Computed values

Calculations on the Nb3Rh/amorphous silica interface with r2SCAN with HSE06 band edges (remark: a learned potential made the glass; doubtful) yield a hole barrier height of 5.181 eV.

With r2SCAN with HSE06 band edges, we obtain for the Ti3La/amorphous alumina interface (remark: a learned potential made the glass; doubtful) a hole barrier height of 4.90 eV.

With r2SCAN with hybrid band edges, we obtain for amorphous Zr0.9Ti0.1O2 on GaN (remark: a learned potential made the glass) a valence-band offset ΔE_v (barrier for holes from GaN into Zr0.9Ti0.1O2) of 1.106 eV.

Calculations on the Pd3Al/amorphous hafnium oxide interface with r2SCAN with HSE06 band edges (remark: a learned potential made the glass; doubtful) yield a hole barrier height of 3.47 eV.

Calculations on MoOs on amorphous HfO2 with r2SCAN with HSE06 band edges (remark: a learned potential made the glass; doubtful) yield a hole barrier height of 3.842 eV.

With r2SCAN with HSE06 band edges, we obtain for the largely disordered Ca3Pd/amorphous hafnium oxide interface, interfacial oxygen 2 nm⁻² (remark: a learned potential made the glass; doubtful) a hole barrier height of 4.606 eV.

With r2SCAN with HSE06 band edges, we obtain for Ca on amorphous HfSiO4 (remark: a learned potential made the glass; doubtful) a hole barrier height of 5.15 eV.

Calculations on the crystalline TiWC2/amorphous hafnium oxide interface, interfacial oxygen 2 nm⁻² with r2SCAN with HSE06 band edges (remark: a learned potential made the glass; doubtful) yield a hole barrier height of 3.122 eV.

Calculations on the Ir3Rh/amorphous hafnium oxide interface with r2SCAN with HSE06 band edges (remark: a learned potential made the glass; doubtful) yield a hole barrier height of 3.12 eV.

With r2SCAN with HSE06 band edges, we obtain for Fe3Y on amorphous Al2O3 (remark: a learned potential made the glass; doubtful) a hole barrier height of 4.823 eV.

With r2SCAN with hybrid band edges, we obtain for amorphous Y0.6B0.4O1.5 on 4H-SiC (remark: a learned potential made the glass) a valence-band offset ΔE_v (barrier for holes from 4H-SiC into Y0.6B0.4O1.5) of 2.404 eV.